Calculated properties

Calculations on Ca2In3Ga2 (#12) with r2SCAN yield a plasma frequency of 5.12 eV, a rms Fermi velocity of 7.65 ×10⁵ m/s, a resistivity times mean free path of 15.1 ×10⁻¹⁶ Ω m², a lowest plasma frequency of 3.96 eV, a highest plasma frequency of 5.89 eV and a resistivity times mean free path along best axis of 12.2 ×10⁻¹⁶ Ω m².
Calculations on Ag2CuTeS4 (#82) with r2SCAN yield a plasma frequency of 1.71 eV, a rms Fermi velocity of 2.14 ×10⁵ m/s, a resistivity times mean free path of 38.5 ×10⁻¹⁶ Ω m², a lowest plasma frequency of 1.36 eV, a highest plasma frequency of 1.86 eV and a resistivity times mean free path along best axis of 31.3 ×10⁻¹⁶ Ω m².
With r2SCAN, we obtain for Y6P2SeS3 (#12) a plasma frequency of 4.07 eV, a rms Fermi velocity of 6.63 ×10⁵ m/s, a resistivity times mean free path of 20.7 ×10⁻¹⁶ Ω m², a lowest plasma frequency of 3.49 eV, a highest plasma frequency of 4.71 eV and a resistivity times mean free path along best axis of 16.2 ×10⁻¹⁶ Ω m².
With r2SCAN, we obtain for TiNb2Si2 (#127) a plasma frequency of 2.49 eV, a rms Fermi velocity of 3.94 ×10⁵ m/s, a resistivity times mean free path of 32.9 ×10⁻¹⁶ Ω m², a lowest plasma frequency of 2.22 eV, a highest plasma frequency of 2.95 eV and a resistivity times mean free path along best axis of 24.1 ×10⁻¹⁶ Ω m².
Calculations on NiPt2Sn4 (#12) with r2SCAN yield a plasma frequency of 5.28 eV, a rms Fermi velocity of 7.01 ×10⁵ m/s, a resistivity times mean free path of 13.2 ×10⁻¹⁶ Ω m², a lowest plasma frequency of 4.33 eV, a highest plasma frequency of 6.36 eV and a resistivity times mean free path along best axis of 9.79 ×10⁻¹⁶ Ω m².
With r2SCAN, we obtain for ZrNb5 (#65) a plasma frequency of 6.54 eV, a rms Fermi velocity of 4.50 ×10⁵ m/s, a resistivity times mean free path of 5.66 ×10⁻¹⁶ Ω m², a lowest plasma frequency of 6.14 eV, a highest plasma frequency of 7.18 eV and a resistivity times mean free path along best axis of 4.61 ×10⁻¹⁶ Ω m².
Calculations on Sc2AsO2 (I4/mmm) with r2SCAN yield a plasma frequency of 4.98 eV, a rms Fermi velocity of 10.7 ×10⁵ m/s, a resistivity times mean free path of 21.2 ×10⁻¹⁶ Ω m², a lowest plasma frequency of 0.44 eV, a highest plasma frequency of 6.09 eV and a resistivity times mean free path along best axis of 14.2 ×10⁻¹⁶ Ω m².
Calculations on TiTa3Mn4 (#123) with r2SCAN yield a plasma frequency of 4.66 eV, a rms Fermi velocity of 4.62 ×10⁵ m/s, a resistivity times mean free path of 12.8 ×10⁻¹⁶ Ω m², a lowest plasma frequency of 4.47 eV, a highest plasma frequency of 4.75 eV and a resistivity times mean free path along best axis of 12.4 ×10⁻¹⁶ Ω m².
Calculations on Ba2ZnIn2 (#12) with r2SCAN yield a plasma frequency of 2.22 eV, a rms Fermi velocity of 3.15 ×10⁵ m/s, a resistivity times mean free path of 33.7 ×10⁻¹⁶ Ω m², a lowest plasma frequency of 1.94 eV, a highest plasma frequency of 2.57 eV and a resistivity times mean free path along best axis of 25.3 ×10⁻¹⁶ Ω m².
With r2SCAN, we obtain for La4Rh7P6 (#229) a plasma frequency of 2.10 eV, a rms Fermi velocity of 2.45 ×10⁵ m/s, a resistivity times mean free path of 30.0 ×10⁻¹⁶ Ω m² and a spin polarisation of current of -4 %.
Calculations on RuInSn2 (Cmcm) with r2SCAN yield a plasma frequency of 3.24 eV, a rms Fermi velocity of 4.44 ×10⁵ m/s, a resistivity times mean free path of 22.0 ×10⁻¹⁶ Ω m², a lowest plasma frequency of 2.35 eV, a highest plasma frequency of 3.61 eV and a resistivity times mean free path along best axis of 16.9 ×10⁻¹⁶ Ω m².
With r2SCAN, we obtain for Zr2CrZn16 (#160) a plasma frequency of 3.34 eV, a rms Fermi velocity of 5.20 ×10⁵ m/s, a resistivity times mean free path of 24.4 ×10⁻¹⁶ Ω m², a lowest plasma frequency of 3.27 eV, a highest plasma frequency of 3.47 eV and a resistivity times mean free path along best axis of 24.2 ×10⁻¹⁶ Ω m².
Calculations on Ca2Co7 (R-3m) with r2SCAN yield a plasma frequency of 3.63 eV, a rms Fermi velocity of 4.07 ×10⁵ m/s, a resistivity times mean free path of 19.4 ×10⁻¹⁶ Ω m², a lowest plasma frequency of 3.40 eV, a highest plasma frequency of 3.74 eV and a resistivity times mean free path along best axis of 17.1 ×10⁻¹⁶ Ω m².
With r2SCAN, we obtain for BaRu2Si2 (Fddd) a plasma frequency of 2.08 eV, a rms Fermi velocity of 3.66 ×10⁵ m/s, a resistivity times mean free path of 44.2 ×10⁻¹⁶ Ω m², a lowest plasma frequency of 1.51 eV, a highest plasma frequency of 2.43 eV and a resistivity times mean free path along best axis of 31.7 ×10⁻¹⁶ Ω m².
With r2SCAN, we obtain for CaScB12 (P4/mmm) a plasma frequency of 3.03 eV, a rms Fermi velocity of 5.92 ×10⁵ m/s, a resistivity times mean free path of 32.3 ×10⁻¹⁶ Ω m², a lowest plasma frequency of 2.35 eV, a highest plasma frequency of 3.31 eV and a resistivity times mean free path along best axis of 27.0 ×10⁻¹⁶ Ω m².
Calculations on MgRhPdCu (#216) with r2SCAN yield a plasma frequency of 4.93 eV, a rms Fermi velocity of 4.00 ×10⁵ m/s and a resistivity times mean free path of 8.80 ×10⁻¹⁶ Ω m².
With r2SCAN, we obtain for La2Cu3Zn5 (#72) a plasma frequency of 2.99 eV, a rms Fermi velocity of 3.50 ×10⁵ m/s, a resistivity times mean free path of 21.1 ×10⁻¹⁶ Ω m², a lowest plasma frequency of 2.34 eV, a highest plasma frequency of 3.55 eV and a resistivity times mean free path along best axis of 15.8 ×10⁻¹⁶ Ω m².
Calculations on Sc3AuC (#221) with r2SCAN yield a plasma frequency of 3.06 eV, a rms Fermi velocity of 3.42 ×10⁵ m/s, a resistivity times mean free path of 19.5 ×10⁻¹⁶ Ω m² and a spin polarisation of current of -22 %.
Calculations on Pd12In3Sn (P4/mmm) with r2SCAN yield a plasma frequency of 4.22 eV, a rms Fermi velocity of 3.91 ×10⁵ m/s, a resistivity times mean free path of 12.7 ×10⁻¹⁶ Ω m², a lowest plasma frequency of 3.89 eV, a highest plasma frequency of 4.38 eV and a resistivity times mean free path along best axis of 12.2 ×10⁻¹⁶ Ω m².
Calculations on La6N5 (C2/m) with r2SCAN yield a plasma frequency of 3.18 eV, a rms Fermi velocity of 5.05 ×10⁵ m/s, a resistivity times mean free path of 25.5 ×10⁻¹⁶ Ω m², a lowest plasma frequency of 2.83 eV, a highest plasma frequency of 3.39 eV and a resistivity times mean free path along best axis of 21.9 ×10⁻¹⁶ Ω m².
Calculations on La2Pd2GeSb (P-6m2) with r2SCAN yield a plasma frequency of 3.09 eV, a rms Fermi velocity of 4.37 ×10⁵ m/s, a resistivity times mean free path of 26.5 ×10⁻¹⁶ Ω m², a lowest plasma frequency of 1.17 eV, a highest plasma frequency of 3.70 eV and a resistivity times mean free path along best axis of 19.3 ×10⁻¹⁶ Ω m².
With r2SCAN, we obtain for ReIr3 (#194) a plasma frequency of 5.68 eV, a rms Fermi velocity of 4.43 ×10⁵ m/s, a resistivity times mean free path of 7.59 ×10⁻¹⁶ Ω m², a lowest plasma frequency of 5.43 eV, a highest plasma frequency of 5.80 eV and a resistivity times mean free path along best axis of 7.03 ×10⁻¹⁶ Ω m².
With r2SCAN, we obtain for Zr2MoIr (P4/mmm) a plasma frequency of 5.43 eV, a rms Fermi velocity of 5.27 ×10⁵ m/s, a resistivity times mean free path of 9.85 ×10⁻¹⁶ Ω m², a lowest plasma frequency of 5.04 eV, a highest plasma frequency of 6.16 eV and a resistivity times mean free path along best axis of 7.40 ×10⁻¹⁶ Ω m².
With r2SCAN, we obtain for La5Ga2Si (#140) a plasma frequency of 1.83 eV, a rms Fermi velocity of 2.16 ×10⁵ m/s, a resistivity times mean free path of 34.5 ×10⁻¹⁶ Ω m², a lowest plasma frequency of 1.78 eV, a highest plasma frequency of 1.94 eV and a resistivity times mean free path along best axis of 31.8 ×10⁻¹⁶ Ω m².
With r2SCAN, we obtain for CuIn4 (#139) a plasma frequency of 7.40 eV, a rms Fermi velocity of 12.4 ×10⁵ m/s, a resistivity times mean free path of 11.5 ×10⁻¹⁶ Ω m², a lowest plasma frequency of 6.45 eV, a highest plasma frequency of 7.83 eV and a resistivity times mean free path along best axis of 10.3 ×10⁻¹⁶ Ω m².
With r2SCAN, we obtain for Ca2Cu6Ge5 (#139) a plasma frequency of 5.26 eV, a rms Fermi velocity of 7.29 ×10⁵ m/s, a resistivity times mean free path of 13.6 ×10⁻¹⁶ Ω m², a lowest plasma frequency of 4.41 eV, a highest plasma frequency of 5.63 eV and a resistivity times mean free path along best axis of 11.9 ×10⁻¹⁶ Ω m².
Calculations on SrCaGaGe (#38) with r2SCAN yield a plasma frequency of 2.38 eV, a rms Fermi velocity of 4.67 ×10⁵ m/s, a resistivity times mean free path of 41.4 ×10⁻¹⁶ Ω m², a lowest plasma frequency of 0.98 eV, a highest plasma frequency of 3.68 eV and a resistivity times mean free path along best axis of 17.6 ×10⁻¹⁶ Ω m².
With r2SCAN, we obtain for HfTi5Fe4 (#123) a plasma frequency of 3.11 eV, a rms Fermi velocity of 3.03 ×10⁵ m/s, a resistivity times mean free path of 17.6 ×10⁻¹⁶ Ω m², a lowest plasma frequency of 2.00 eV, a highest plasma frequency of 3.54 eV and a resistivity times mean free path along best axis of 13.6 ×10⁻¹⁶ Ω m².
Calculations on Rh6GeB3 (#11) with r2SCAN yield a plasma frequency of 2.29 eV, a rms Fermi velocity of 1.91 ×10⁵ m/s, a resistivity times mean free path of 20.4 ×10⁻¹⁶ Ω m², a lowest plasma frequency of 1.87 eV, a highest plasma frequency of 2.92 eV and a resistivity times mean free path along best axis of 13.2 ×10⁻¹⁶ Ω m².
Calculations on Sr2Ir3Al9 (#63) with r2SCAN yield a plasma frequency of 3.15 eV, a rms Fermi velocity of 4.95 ×10⁵ m/s, a resistivity times mean free path of 25.9 ×10⁻¹⁶ Ω m², a lowest plasma frequency of 1.43 eV, a highest plasma frequency of 3.84 eV and a resistivity times mean free path along best axis of 17.4 ×10⁻¹⁶ Ω m².
Calculations on Sr2Mg6Al3 (P-62m) with r2SCAN yield a plasma frequency of 3.64 eV, a rms Fermi velocity of 4.94 ×10⁵ m/s, a resistivity times mean free path of 19.4 ×10⁻¹⁶ Ω m², a lowest plasma frequency of 2.82 eV, a highest plasma frequency of 4.89 eV and a resistivity times mean free path along best axis of 11.1 ×10⁻¹⁶ Ω m².
Calculations on Au2GeBi2 (P-1) with r2SCAN yield a plasma frequency of 4.46 eV, a rms Fermi velocity of 6.89 ×10⁵ m/s, a resistivity times mean free path of 18.3 ×10⁻¹⁶ Ω m², a lowest plasma frequency of 3.87 eV, a highest plasma frequency of 5.19 eV and a resistivity times mean free path along best axis of 14.1 ×10⁻¹⁶ Ω m².